* Cu₂SrSiSSe₃ in P1: HSE06 formation energy -0.93 eV/atom